Computed values

Q: What does DFT-r2SCAN give for cubic Ta3Fe in Pm-3n?
A: The volume of the conventional unit cell is 131.7 Å³ and the number of atoms in the cell is 8.

Q: What does DFT-r2SCAN give for trigonal HfTa3Nb2C6 in P3m1?
A: The unit cell volume (12 atoms) is 136.3 Å³.